First-principles data

Task: estimate the r2SCAN meta-GGA result for HfNi2B2 [I4/mmm].
Answer: unit cell volume 101.0 Å³, number of formula units Z 2 and volume per atom 10.10 Å³

Q: What does r2SCAN+D4 give for Pb2Nb2O3(SeO3)4 [C2/c]?
A: The unit cell volume is 1428 Å³ and the number of formula units Z is 4.

Q: What does r2SCAN+rVV10 give for Mg(BF4)2 [P-3m1]?
A: The unit cell volume is 122.8 Å³, the number of atoms in the cell is 11 and the volume per atom is 11.16 Å³.

Task: estimate the r2SCAN meta-GGA result for Hf3WFe8 [R3m].
Answer: unit cell volume (hexagonal axes, 36 atoms) 505.4 Å³

Task: estimate the GFN1-xTB (tight binding) result for In3P2As [Imm2].
Answer: unit cell volume 324.2 Å³, number of formula units Z 2 and volume per atom 27.02 Å³

Task: estimate the DFT (PBEsol) result for Ga4NP2As [Cm].
Answer: cell volume 290.3 Å³ and number of formula units Z 2

Q: What does r2SCAN meta-GGA give for PbCdSe2 [Pmc21]?
A: The cell volume is 264.5 Å³, the number of atoms in the cell is 8 and the volume per atom is 33.07 Å³.

Q: What does DFT (PBEsol) give for MgN2 [I4/mmm]?
A: The conventional cell volume (Z = 2) is 58.41 Å³.